First-principles data

Cs3Rb5O4 [Cm]
functional: SevenNet-l3i5+D3(BJ) (machine-learned potential)
volume of the unit cell: 790.0 Å³
number of formula units Z: 2

Cs2Li2TiO4 [P-1]
functional: DFT (r2SCAN)
cell volume V (18 atoms): 306.9 Å³
volume per atom: 17.05 Å³

KLiCdS2 [I-4m2, tetragonal]
functional: DFT (LDA)
unit cell volume: 213.1 Å³
number of formula units Z: 2

Ca2AuAgSb4 [P-4m2, tetragonal]
functional: DFT (PBEsol)
unit cell volume: 192.7 Å³
number of formula units Z: 1
volume per atom: 24.08 Å³

rocksalt rubidium fluoride [Fm-3m, cubic]
functional: PBE0
unit cell volume (Z = 4): 183.8 Å³

DyNi2Ga [Pnma, orthorhombic]
functional: DFT (r2SCAN)
unit cell volume: 251.7 Å³
number of formula units Z: 4
volume per atom: 15.73 Å³

SbO(SO4)F [P21/c]
functional: r²SCAN+rVV10
unit-cell volume: 387.2 Å³
number of formula units Z: 4
volume per atom: 12.10 Å³

Si3As2H6 [I-43m, cubic]
functional: DFT (r2SCAN)
unit cell volume (Z = 4): 834.7 Å³

Ba2AlAs [Amm2, orthorhombic]
functional: DFT (PBE)
volume of the unit cell (Z = 2): 274.0 Å³

alpha-titanous chloride
functional: r²SCAN+D3(BJ)
remark: doubtful: the run may have ended in a false, metastable or unconverged electronic or spin state
volume of the unit cell (hexagonal axes, 24 atoms): 538.2 Å³

BaCa2Sb2 [Cmc2_1, orthorhombic]
functional: DFT (PBE)
unit cell volume (Z = 4): 738.6 Å³

WZn [P21/m]
functional: DFT (r2SCAN)
conventional cell volume: 59.36 Å³
number of formula units Z: 2

B2 IrAl
functional: revTPSS
conventional cell volume (2 atoms): 26.72 Å³
volume per atom: 13.36 Å³

Rb3LiU2S6 [C2/m, monoclinic]
functional: r²SCAN+rVV10
cell volume V: 648.7 Å³
number of formula units Z: 2
volume per atom: 27.03 Å³

Hf3Ti [Imm2, orthorhombic]
functional: PET-MAD-S 1.6 (machine-learned potential)
unit cell volume: 170.8 Å³
number of formula units Z: 2
volume per atom: 21.35 Å³

Y2BeO4 [Pnma, orthorhombic]
functional: DFT (r2SCAN)
cell volume: 363.4 Å³
number of formula units Z: 4
volume per atom: 12.98 Å³